First-principles data

At the r2SCAN meta-GGA level, tetragonal Ca₆ZnIn (space group I4/mmm) shows a unit-cell volume (Z = 2) of 555.0 Å³.
According to r2SCAN meta-GGA, Ti3MoNi4 (space group R-3m) has a unit-cell volume (hexagonal axes) of 319.1 Å³ and a number of atoms in the cell of 24.
At the r2SCAN meta-GGA level, rhombohedral In₂Hf₈N₉ (space group R3̄m) shows a unit-cell volume (hexagonal axes) of 753.5 Å³ and a number of formula units Z of 3.
At the SevenNet-l3i5 (machine-learned potential) level, rocksalt tin selenide shows a unit-cell volume of 222.7 Å³ and a number of atoms in the cell of 8.
According to PET-MAD-S 1.6 (machine-learned potential), antifluorite lithium sulfide has a unit-cell volume (12 atoms) of 184.1 Å³ and a volume per atom of 15.35 Å³.
According to r2SCAN meta-GGA, orthorhombic niobium dioxide (space group Pbca) has a unit-cell volume of 258.5 Å³ and a number of formula units Z of 8.
At the PET-OMat-S (machine-learned potential) level, zabuyelite (lithium carbonate) shows a unit-cell volume (24 atoms) of 242.9 Å³.
At the DFT (PBEsol) level, tetragonal WMoO₆ (space group P4cc) shows a unit-cell volume of 215.6 Å³ and a number of formula units Z of 2.
According to GFN1-xTB (tight binding), GaAl5As3P3 (space group Pmm2) has a unit-cell volume (Z = 1) of 259.9 Å³.
At the r2SCAN meta-GGA level, orthorhombic Cs₂KRbAu₄Se₄ (space group Imm2) shows a unit-cell volume (24 atoms) of 828.7 Å³.
According to rSCAN, tetragonal AlIn (space group P4/mmm) has a unit-cell volume (2 atoms) of 42.95 Å³ and a volume per atom of 21.48 Å³.
According to r2SCAN+rVV10, tetragonal Sc₃RhNi₂ (space group P4/mmm) has a unit-cell volume of 94.51 Å³ and a number of formula units Z of 1.